Computed values

Hf2NbPt (Fm-3m) was studied in MACE-MPA-0 (machine-learned potential), where its unit cell volume (16 atoms) equals 297.0 Å³.
AlGa3N3As (Pm) was studied in SevenNet-0 (machine-learned potential), where its unit cell volume (Z = 1) equals 112.9 Å³.
cadmium(II) sulfate (Cmcm) was studied in PBEsol, where its unit cell volume equals 316.5 Å³ and its number of formula units Z equals 4.
Within SevenNet-0+D3(BJ) (machine-learned potential), Al2Se2S3 (C2/m) is found to have a unit cell volume of 313.8 Å³, a number of formula units Z of 2 and a volume per atom of 22.42 Å³.
Within PBEsol, AlV4N3 (P63/mmc) is found to have a unit cell volume of 161.6 Å³ and a number of atoms in the cell of 16.
neodymium oxytungstate (C2/c) was studied in r2SCAN, where its unit cell volume (Z = 8) equals 1009 Å³.
Within PBE, rock-salt ScN (Fm-3m) is found to have a unit cell volume of 91.84 Å³ and a number of formula units Z of 4.
Within r2SCAN+rVV10, ThTl3Cl7 (Cm) is found to have a unit cell volume (22 atoms) of 666.8 Å³ and a volume per atom of 30.31 Å³.
anti-CdI2-type dititanium monoxide was studied in PBEsol+U, where its unit cell volume equals 37.27 Å³ and its number of formula units Z equals 1.
Cs2Ag2Ni(SCN)6·2H2O (P21/c) was studied in r2SCAN+rVV10, where its unit cell volume (Z = 2) equals 1013 Å³.
Within PBEsol+D3(BJ), HgBeGeSe4 (I-4) is found to have a unit cell volume of 316.5 Å³ and a number of atoms in the cell of 14.
Ba6NiCu (P-31c) was studied in SevenNet-l3i5 (machine-learned potential), where its unit cell volume equals 837.1 Å³ and its number of formula units Z equals 2.
anatase-type tin(IV) oxide was studied in PBEsol, where its unit cell volume equals 165.1 Å³ and its number of formula units Z equals 4.
RuAl (R-3m) was studied in PET-OMAD-S (machine-learned potential), where its unit cell volume (hexagonal axes, Z = 3) equals 78.92 Å³ and its volume per atom equals 13.15 Å³.
AlIn2N3 (Imm2) was studied in PET-OMat-S (machine-learned potential), where its unit cell volume (Z = 2) equals 168.5 Å³ and its volume per atom equals 14.04 Å³.
Within r2SCAN, double perovskite TaScCa2O6 is found to have a unit cell volume (Z = 2) of 243.6 Å³.
Cu2BaSi2 (I4/mmm) was studied in r2SCAN, where its unit cell volume equals 188.5 Å³, its number of atoms in the cell equals 10 and its volume per atom equals 18.85 Å³.
Sc4NbB4O3 (P-3m1) was studied in r2SCAN, where its unit cell volume (Z = 1) equals 123.6 Å³.
Within PBEsol, cubic zinc telluride is found to have a unit cell volume of 222.3 Å³, a number of atoms in the cell of 8 and a volume per atom of 27.78 Å³.
CdI2-type titanium(IV) telluride was studied in MACE-MPA-0 (machine-learned potential), where its unit cell volume (3 atoms) equals 83.65 Å³.
brunogeierite (iron(II) orthogermanate) was studied in r2SCANh, where its unit cell volume (56 atoms) equals 589.7 Å³.
Cd3HgMg2S3Te3 (P31m) was studied in SevenNet-l3i5 (machine-learned potential), where its unit cell volume equals 363.7 Å³ and its number of atoms in the cell equals 12.
InAlSe2 (I-42d) was studied in PET-OMAD-S (machine-learned potential), where its unit cell volume equals 427.7 Å³, its number of formula units Z equals 4 and its volume per atom equals 26.73 Å³.
Mo8Ti (I4/mmm) was studied in PBEsol, where its unit cell volume (Z = 2) equals 275.5 Å³.